Computed values

Rb₂TlScCl₆ (P4/mmm)
functional: PET-OMAD-S (machine-learned potential)
conventional cell volume (Z = 1): 319.0 Å³
volume per atom: 31.90 Å³

L12 AgAu3 (Pm-3m)
functional: PBEsol
volume of the unit cell (4 atoms): 67.49 Å³

SrThNb₂O₈ (I4̄)
functional: r2SCAN
unit-cell volume (24 atoms): 332.4 Å³

LiSrInN2 (P3m1)
functional: r2SCAN
unit cell volume (5 atoms): 72.80 Å³
volume per atom: 14.56 Å³

Bi2Te3 (C2/m)
functional: GFN1-xTB (tight binding)
unit-cell volume: 301.6 Å³
number of formula units Z: 2
volume per atom: 30.16 Å³

Mg₂CdZnTe₄ (P3m1)
functional: PET-OMAD-S+D3(BJ) (machine-learned potential)
unit cell volume: 247.6 Å³
number of formula units Z: 1

Pb₂Zn₂Se₃Te (P3m1)
functional: PBEsol
volume of the conventional unit cell: 239.7 Å³
number of formula units Z: 1

PdPtSn8 (C222)
functional: r2SCAN
cell volume V (Z = 2): 482.3 Å³